First-principles data

With r2SCAN, we obtain for PaSc3Ru3 (R3m) a volume of the conventional unit cell (hexagonal axes, Z = 3) of 400.5 Å³ and a volume per atom of 19.07 Å³.

With r2SCAN, we obtain for Nb3GaB5 (P-62m) a volume of the conventional unit cell of 93.42 Å³ and a number of atoms in the cell of 9.

Calculations on WMo3Se2S6 (P3m1) with r2SCAN+rVV10 yield a volume of the conventional unit cell of 224.3 Å³ and a number of atoms in the cell of 12.

With r2SCAN+D3(BJ), we obtain for ZrTeSeCl2 (Cm) a volume of the conventional unit cell of 537.3 Å³, a number of atoms in the cell of 20 and a volume per atom of 26.87 Å³.

Calculations on Ga4Al2PBi3Sb2 (P1) with r2SCAN yield a volume of the conventional unit cell (12 atoms) of 345.4 Å³.

Calculations on K3Cu5Se5 (Cmcm) with r2SCAN+rVV10 yield a volume of the conventional unit cell of 1396 Å³ and a number of formula units Z of 4.

Calculations on Cs2PbCuBr6 (Fm-3m) with PET-OMat-S (machine-learned potential) yield a volume of the conventional unit cell (40 atoms) of 1389 Å³.

Calculations on B1 SrO with PBEsol yield a volume of the conventional unit cell (Z = 4) of 134.5 Å³.

With PET-OMAD-S (machine-learned potential), we obtain for Sr2PtZn (Amm2) a volume of the conventional unit cell (Z = 2) of 219.0 Å³.

With PBEsol, we obtain for MnGaGe (I4/mmm) a volume of the conventional unit cell (12 atoms) of 172.9 Å³.

Calculations on La2NiSnS6 (P21/c) with r2SCAN+rVV10 yield a volume of the conventional unit cell of 430.6 Å³, a number of atoms in the cell of 20 and a volume per atom of 21.53 Å³.

With PBE, we obtain for TaWSi2C4 (P3m1) a volume of the conventional unit cell (8 atoms) of 96.56 Å³.

With PW91, we obtain for BaZn2Ga2 (P4/nmm) a volume of the conventional unit cell of 226.4 Å³ and a number of formula units Z of 2.

Calculations on Zr5Ge4 (P41212) with r2SCAN yield a volume of the conventional unit cell (36 atoms) of 695.5 Å³.

Calculations on YPd5Ge (P4/mmm) with r2SCAN yield a volume of the conventional unit cell of 117.5 Å³, a number of atoms in the cell of 7 and a volume per atom of 16.78 Å³.

Calculations on Zr2CSn MAX phase with r2SCAN yield a volume of the conventional unit cell (Z = 2) of 144.6 Å³.